formula & space group & case & theory & net moment [μB/atom] \\
\hline
FeGa$_2$S$_4$ & #164 & FM & SOGGA11 & 0.56 \\
Sc$_2$FeSnSi & #12 & - & r2SCAN & 0.00 \\
Rb$_4$Cu$_3$Br$_{10}$ & #139 & - & r²SCAN+U+rVV10 & 0.02 \\
CoTiI$_6$ & #12 & - & r²SCAN+U+rVV10 & 0.00 \\
SrY$_5$In$_3$ & #193 & - & r2SCAN & 0.19 \\
ScZr2Pd3 & P4/mmm & - & r2SCAN & 0.00 \\
C$_{10}$H$_{22}$MnN$_4$O$_{16}$P$_4$ & #2 & external pressure of 7.5 GPa & r²SCAN+rVV10+SOC & 0.09 \\
GaAlO$_3$ & #194 & - & r2SCAN & 0.00 \\
Bi$_2$MnBr$_8$ & #12 & - & r²SCAN+U+rVV10 & 0.45 \\
AlCrSnO6 & P42nm & - & r²SCAN+U & 0.11 \\
LiCu$_4$AlO$_8$ & #216 & - & r²SCAN+U & 0.00 \\
CrAu$_3$ & #194 & - & r2SCAN & 0.00 \\